[r²SCAN+rVV10] ordered Hg₀.₂₅Cd₀.₇₅Se (P4̄3m): per-atom electron population of the occupied Hg(5d) states = 10, VBM-referenced center of mass of the occupied Hg 5d partial DOS = -6.28 eV, per-atom electron population of the occupied Cd(4d) states = 10, VBM-referenced center of mass of the occupied Cd 4d partial DOS = -7.97 eV, per-atom electron population of the occupied Se(4p) states = 5.1, VBM-referenced center of mass of the occupied Se 4p partial DOS = -2.12 eV